First-principles data

## tetragonal HfNi4S4 in I-42m, tetragonal, +0.5% biaxial strain parallel to (110)
r2SCAN results
strain normal to the (110) plane: -0.609 %